{"compound": "CaRu₂GeAs", "space_group": "I4mm, no. 107", "method": "PBEsol+DMFT", "largest local d moment surviving at long times in the paramagnet [Bohr magnetons]": 0.062, "maximum equal-time d-shell moment [Bohr magnetons]": 1.431, "QP mass enhancement": 1.123}